DFT results

vanadium pentoxide (V$_2$O$_5$) (space group Cmcm, no. 63), O-site Cl, 8f (0, 0.04, 0.12) by r2SCAN+rVV10 with HSE06 band edges → 0–0 transition energy for hole capture starting from charge state 0 2.70 eV, lattice reorganization energy λ (h⁺ capture, initial q = 0) 0.39 eV, mean phonon energy of the q → q + 1 hole-capture transition with q = 0 83 meV, lower limit on the Huang–Rhys factor for hole capture by a center of charge 0 4.7, classical hole capture barrier (q = 0) 3.39 eV, PL peak position for radiative hole capture by the 0 charge state 2.31 eV
strontium tungstate (SrWO$_4$) (space group P4/nbm, no. 125), O-site N by r2SCAN with HSE06 band edges (remark: further charges may be stable) → E$_{ZPL}$ (electron capture, initial charge 0) 2.67 eV, d$_{FC}$ (electron capture, initial charge state 0) 1.20 eV, mean phonon energy E$_{ph}$ for capture of an electron by the 0 charge state 63 meV, S (Huang–Rhys, lower bound) for e⁻ capture at q = 0 18.9, classical barrier for nonradiative electron capture in the 0 charge state 0.45 eV, E$_{em}$ (radiative e⁻ capture, initial charge 0) 1.47 eV
ZnDy$_2$S$_4$ (space group Pnma, no. 62), vacancy on the Zn sublattice by r2SCAN with HSE06 band edges → E$_{ZPL}$ (electron capture, initial charge -1) 2.27 eV, d$_{FC}$ (electron capture, initial charge state -1) 0.62 eV, mean phonon energy E$_{ph}$ for capture of an electron by the -1 charge state 21 meV, S (Huang–Rhys, lower bound) for e⁻ capture at q = -1 30.1, classical barrier for nonradiative electron capture in the -1 charge state 1.10 eV, E$_{em}$ (radiative e⁻ capture, initial charge -1) 1.65 eV
Ba2(BO3)Br (space group P-3m1), Pr on Ba's site, site 2d at 1/3 2/3 0.07 by r2SCAN with HSE06 band edges (remark: further charges may be stable) → 0–0 transition energy for hole capture starting from charge state 0 4.28 eV, lattice reorganization energy λ (h⁺ capture, initial q = 0) 1.32 eV, mean phonon energy of the q → q + 1 hole-capture transition with q = 0 41 meV, lower limit on the Huang–Rhys factor for hole capture by a center of charge 0 31.8, classical hole capture barrier (q = 0) 1.67 eV, PL peak position for radiative hole capture by the 0 charge state 2.97 eV
Lu$_3$B$_5$O$_{12}$ (space group Pmna, no. 53), vacancy on the B sublattice, Wyckoff position 8i (0.2, 0.47, 0.85) by r2SCAN with HSE06 band edges (remark: further charges may be stable) → E$_{ZPL}$ (electron capture, initial charge -2) 4.49 eV, d$_{FC}$ (electron capture, initial charge state -2) 1.02 eV, mean phonon energy E$_{ph}$ for capture of an electron by the -2 charge state 71 meV, S (Huang–Rhys, lower bound) for e⁻ capture at q = -2 14.3, classical barrier for nonradiative electron capture in the -2 charge state 2.94 eV, E$_{em}$ (radiative e⁻ capture, initial charge -2) 3.47 eV